Formula; Space group; Theory; Result
PrPoCl; P4/nmm; r²SCAN+rVV10; "in-plane (ab) hole effective mass 0.26 m_e; hole effective mass along [001] 2.0 m_e"
SrZnPuO5; C2/c; r²SCAN; "effective hole mass parallel to b 16 m_e; hole eff. mass (17° from a) 26 m_e"